Calculated properties

crystal  symmetry  case  theory  remark  result  expt.
Al2Cu intermetallic  Pmmm  -  BEEF-vdW  doubtful: it relaxed to a cell whose proportions differ from the given one's by over 8%  calculated bandgap energy 0.0 eV  Al2Cu (Al2Cu type, I4/mcm): band gap = 0 eV (a metal, no gap)
rock-salt InP  Fm-3m  interstitial N  r²SCAN  -  ΔV_rel(N_i) 10.8 Å3; Δμ_tot of the cell upon incorporation of a single N atom 0.00 Bohr magnetons  -
sodium yttrium selenide NaYSe2  R-3m  -  r²SCAN+rVV10 and r²SCAN  -  Froehlich coupling parameter of the electron polaron 1.68; conduction-band polaron binding energy 51 meV; effective mass of the electron polaron 0.72 m_e; hole Fröhlich coupling constant 1.86; Eb (hole polaron) 56 meV; h⁺ polaron eff. mass 1.1 m_e  -
gold scandium selenide AuSc5Se4  I4/m  -  r²SCAN  -  ωp 1.97 eV; rms Fermi velocity ⟨v_F²⟩^(1/2) 3.14 ×10⁵ m/s; ρ0λ product 42.5 ×10⁻¹⁶ Ω m²; minimum plasma frequency 1.55 eV; highest plasma frequency ωp in any direction 2.15 eV; resistivity–mean free path product along the best axis 36.6 ×10⁻¹⁶ Ω m²  -
AsRhS4  C2/m  -  r²SCAN+rVV10  -  average volume of rhodium atoms by Bader partitioning 13.4 Å3; average volume of arsenic atoms by Bader partitioning 12.3 Å3; average volume of sulfur atoms by Bader partitioning 22.4 Å3  -
lanthanum iron boride LaFe2B2  I4/mmm  -  r²SCAN  -  ρ × λ (worst axis) 28.0 ×10⁻¹⁶ Ω m²  -
ZrIn2Sb  P4mm  -  r²SCAN  -  width of the energy range where the principal components of Re ε differ in sign 0.00 eV; average interband contribution to Im(ε) in the 800–2500 nm range 53  -
GeMnO6Ti2  R3  -  r²SCAN+U and HSE06  -  max. thickness-shear k² 12.4 %; largest effective transverse piezoelectric coefficient of a clamped film 2.34 C/m²; largest piezoelectric energy harvesting (PEH) figure of merit 15.0 GPa  -
Ba2Zn3  Immm  -  r²SCAN  -  width of the energy range where the principal components of Re ε differ in sign 0.00 eV; average interband contribution to Im(ε) in the 800–2500 nm range 32  -
TlCu2ZrCl8  P-1  -  r²SCAN+rVV10  -  volume 26 A^3/atom  -
half-Heusler IrSbZr  -  -  r²SCAN  -  volume 21 A^3/atom  -
A15 Mo3Sn  Pm-3n  -  r²SCAN  -  calculated density 10.22 g/cc; formation energy with respect to competing phases 55 meV per atom; atomization energy per atom 4.98 eV per atom; DOS(EF) 0.55 per eV per atom  -
TiNbIn intermetallic  C2/m  -  r²SCAN  -  ωp 2.99 eV; rms Fermi velocity ⟨v_F²⟩^(1/2) 2.94 ×10⁵ m/s; ρ0λ product 18.1 ×10⁻¹⁶ Ω m²; minimum plasma frequency 2.26 eV; highest plasma frequency ωp in any direction 3.91 eV; resistivity–mean free path product along the best axis 10.9 ×10⁻¹⁶ Ω m²  -
GeO6Pt2  C2/m  -  r²SCAN+rVV10 shifted to the HSE06 gap  -  refractive index extrapolated to infinite wavelength 2.36; high-frequency dielectric constant 5.56; n at 589 nm 2.45; zero-frequency electronic birefringence Δn(0) 0.503; birefringence value (Δn) at λ = 589 nm 0.557; νd 21  -
tin chloride SnCl2  C2/m  -  vdW-DF-cx  without LO-TO splitting  highest Γ-point phonon frequency 232 1/cm  -
Rh2NiZn3 intermetallic  P-3m1  (10-10) surface plane, film thickness 7.2 Å  GGA-PBEsol  -  γ_surf 2.1 J/m²  -